Computed values

Calculations on Co2 O6 Re1 (space group No. 136) with r2SCAN meta-GGA yield a total magnetic moment per formula unit of 0.00 μ_B.

With r²SCAN+U, we obtain for Co1 Li2 Mn1 O4 (space group No. 10) a total magnetic moment of 0.00 μB per formula unit.

Calculations on Ag1 Na3 O2 (space group No. 72) with r²SCAN+rVV10 yield a net moment per formula unit of 0.00 μB.

With r2SCAN meta-GGA, we obtain for Ca15 Ir8 Na1 O48 Ta8 (space group No. 1) (remark: the magnetic order is undecided) a total spin moment of 0.90 μB per formula unit.

With r2SCAN meta-GGA, we obtain for Ba(OCN)I (space group Pnma) a total magnetization of 0.00 μB per formula unit.

With r²SCAN+rVV10, we obtain for Cl6 K3 Np1 (space group No. 148) a magnetic moment of 4.0 μB/formula unit.

With HSE06+D3(BJ), we obtain for Mn1 O4 Pt1 (space group No. 12) (remark: another spin order may be lower) a net magnetic moment of 3.0 μB per formula unit.

With r2SCAN meta-GGA, we obtain for F2 O4 Pb2 S1 (space group No. 15) a net magnetic moment of 0.00 μB per formula unit.

With PBE+U, we obtain for Ca1 Ni3 O6 Sr2 (space group No. 69) a net magnetic moment of 0.00 μB/formula unit.

Calculations on FeCoSn2 (space group P2/m) with r2SCAN meta-GGA yield a magnetic moment of 0.00 μB/formula unit.

With r2SCAN meta-GGA, we obtain for Co2 Cu3 (space group No. 166) (remark: other calculations of this phase find no net moment) a magnetic moment of 3.61 μB/formula unit.

Calculations on Fe1 Pt1 (space group No. 12) with DFT (PBE) yield a net moment of 3.27 μB/formula unit.

With PBE+U, we obtain for Ga12 Gd4 Ir1 (space group No. 229) a magnetic moment of 0.00 μB/formula unit.

Calculations on Ag1 Mg1 Ni4 (space group No. 216) with r2SCAN meta-GGA yield a net magnetic moment of 1.69 μB/formula unit.

Calculations on Zr4Ti2TaMoSe16 (space group C2/m) with r²SCAN+rVV10 (remark: the magnetic order is undecided) yield a magnetic moment per formula unit of 3.00 μB.

With r²SCAN+rVV10, we obtain for Ba2IrO5 (space group Pnma) a net magnetic moment of 0.00 μB/formula unit.